Calculated properties

crystal  space group  functional  result
HfMoCSi  R3m  SevenNet-l3i5 (machine-learned potential)  unit cell volume (hexagonal axes) 172.5 Å³; number of atoms in the cell 12
tungsten molybdenum tin selenide WMo$_2$SnSe$_8$  P3m1  vdW-DF2  unit cell volume (Z = 1) 299.2 Å³
B20 nickel monosilicide  -  PET-MAD-S 1.6 (machine-learned potential)  unit cell volume (8 atoms) 89.35 Å³; volume per atom 11.17 Å³
AgAuCl$_4$ (silver tetrachloroaurate)  C2/c  DFT-r2SCAN  unit cell volume 634.3 Å³; number of formula units Z 4